First-principles data

With r2SCAN, we obtain for ordered Hf₀.₂₅Ti₀.₇₅N in Pm3̄m a resistivity rise at 300 K of 0.41 % per K, a resistivity at 77 K of 2.2 μΩ cm, a resistivity of 8nm wire along best of three axes at 300 K of 26 μΩ cm, a current weighted mean free path at 300 K of 3.1 nm, a Drude lifetime at 300 K of 3.9 fs and an electronic thermal conductivity by Wiedemann Franz at 300 K of 34 W/(m K).

With r2SCAN, we obtain for CaCuIn₂ in Cmcm a resistivity rise at 300 K of 0.35 % per K, a resistivity at 77 K of 2.9 μΩ cm, a resistivity of 8nm wire along best of three axes at 300 K of 31 μΩ cm, a current weighted mean free path at 300 K of 14 nm, a Drude lifetime at 300 K of 16 fs and an electronic thermal conductivity by Wiedemann Franz at 300 K of 50 W/(m K).

With r2SCAN, we obtain for Zr₃Al₂ in P4₂/mnm a resistivity rise at 300 K of 0.35 % per K, a resistivity at 77 K of 22 μΩ cm, a resistivity of 8nm wire along best of three axes at 300 K of 75 μΩ cm, a current weighted mean free path at 300 K of 1.7 nm, a Drude lifetime at 300 K of 5.5 fs and an electronic thermal conductivity by Wiedemann Franz at 300 K of 6.2 W/(m K).

Calculations on Sc₄SbTe₃ in I4/mmm with PBEsol + spin-orbit coupling yield a resistivity rise at 300 K of 0.35 % per K, a resistivity at 77 K of 6.9 μΩ cm, a resistivity of 8nm wire along best of three axes at 300 K of 43 μΩ cm, a current weighted mean free path at 300 K of 4.1 nm, a Drude lifetime at 300 K of 7.2 fs and an electronic thermal conductivity by Wiedemann Franz at 300 K of 19 W/(m K).

With r2SCAN, we obtain for Y₂Au in Pnma a resistivity rise at 300 K of 0.35 % per K, a resistivity at 77 K of 19 μΩ cm, a resistivity of 8nm wire along best of three axes at 300 K of 100 μΩ cm, a current weighted mean free path at 300 K of 3.1 nm, a Drude lifetime at 300 K of 9.1 fs and an electronic thermal conductivity by Wiedemann Franz at 300 K of 7.7 W/(m K).

Calculations on 1T-TiTe₂ in P3̄m1 with r2SCAN yield a resistivity rise at 300 K of 0.35 % per K, a resistivity at 77 K of 15 μΩ cm, a current weighted mean free path at 300 K of 4.6 nm, a Drude lifetime at 300 K of 9.8 fs, an electronic thermal conductivity by Wiedemann Franz at 300 K of 8.3 W/(m K) and a plasma energy of 2.4 eV.

With r2SCAN, we obtain for NaIn in Fd-3m a resistivity rise at 300 K of 0.34 % per K, a resistivity at 77 K of 6.0 μΩ cm, a resistivity of 8nm wire along best of three axes at 300 K of 97 μΩ cm, a current weighted mean free path at 300 K of 19 nm, a Drude lifetime at 300 K of 21 fs and an electronic thermal conductivity by Wiedemann Franz at 300 K of 26 W/(m K).

With PBEsol + spin-orbit coupling, we obtain for HfTi2O in Cmmm a resistivity rise at 300 K of 0.40 % per K, a resistivity at 77 K of 2.4 μΩ cm, a resistivity of 8nm wire along best of three axes at 300 K of 27 μΩ cm, a current weighted mean free path at 300 K of 7.5 nm, a Drude lifetime at 300 K of 17 fs and an electronic thermal conductivity by Wiedemann Franz at 300 K of 32 W/(m K).

Calculations on C11b TaNi₂ with PBEsol + spin-orbit coupling yield a resistivity rise at 300 K of 0.36 % per K, a resistivity at 77 K of 2.9 μΩ cm, a resistivity of 8nm wire along best of three axes at 300 K of 30 μΩ cm, a current weighted mean free path at 300 K of 8.5 nm, a Drude lifetime at 300 K of 15 fs and an electronic thermal conductivity by Wiedemann Franz at 300 K of 40 W/(m K).

Calculations on PdAuBi₂ in P3̄m1 with r2SCAN yield a resistivity rise at 300 K of 0.34 % per K, a resistivity at 77 K of 3.8 μΩ cm, a resistivity of 8nm wire along best of three axes at 300 K of 28 μΩ cm, a current weighted mean free path at 300 K of 7.9 nm, a Drude lifetime at 300 K of 7.4 fs and an electronic thermal conductivity by Wiedemann Franz at 300 K of 44 W/(m K).

Calculations on Sr₂Au₃ZnGe₄ in P4̄m2 with PBEsol + spin-orbit coupling yield a resistivity rise at 300 K of 0.35 % per K, a resistivity at 77 K of 6.6 μΩ cm, a resistivity of 8nm wire along best of three axes at 300 K of 42 μΩ cm, a current weighted mean free path at 300 K of 6.2 nm, a Drude lifetime at 300 K of 7.8 fs and an electronic thermal conductivity by Wiedemann Franz at 300 K of 23 W/(m K).

Calculations on Heusler Ni₂HfGa with PBEsol + spin-orbit coupling yield a resistivity rise at 300 K of 0.34 % per K, a resistivity at 77 K of 12 μΩ cm, a resistivity of 8nm wire along best of three axes at 300 K of 65 μΩ cm, a current weighted mean free path at 300 K of 2.1 nm, a Drude lifetime at 300 K of 4.7 fs and an electronic thermal conductivity by Wiedemann Franz at 300 K of 13 W/(m K).